First-principles data

| formula | symmetry | functional | result |
|---|---|---|---|
| Eu1 Ga3 Mg1 | I-4m2 | DFT (r2SCAN) | Ga–Ga nearest-neighbor distance 2.48 Å; distance between the nearest magnesium and gallium atoms 2.68 Å; distance between the nearest europium and gallium atoms 3.29 Å |
| K3 O4 Ta1 | Fmm2 | DFT (r2SCAN) | distance between the nearest tantalum and oxygen atoms 1.85 Å; distance between the nearest potassium and oxygen atoms 2.66 Å |
| Al5 C3 N1 | P63/mmc | DFT (r2SCAN) | distance between the nearest aluminum and carbon atoms 1.92 Å; distance between the nearest aluminum and nitrogen atoms 1.92 Å |
| C12H9BrCl2N2O4 | P-1 | r2SCAN+rVV10 | distance between the nearest carbon and bromine atoms 1.86 Å |
| V2WMo2 | R-3m | DFT (r2SCAN) | distance between the nearest vanadium and molybdenum atoms 2.66 Å; distance between the nearest vanadium and tungsten atoms 2.66 Å |
| Be2CoF6 | C2/c | r2SCAN+U | distance between the nearest beryllium and fluorine atoms 1.52 Å; distance between the nearest cobalt and fluorine atoms 1.97 Å |
| Ac1 Ir1 Na2 O6 | P21/c | DFT (r2SCAN) | distance between the nearest iridium and oxygen atoms 1.87 Å; distance between the nearest sodium and oxygen atoms 2.33 Å; distance between the nearest actinium and oxygen atoms 2.41 Å |
| Bi6 In2 Sr5 | Pbam | r2SCAN+rVV10 | distance between the nearest indium and bismuth atoms 2.95 Å; Bi–Bi nearest-neighbor distance 3.07 Å; distance between the nearest strontium and bismuth atoms 3.36 Å |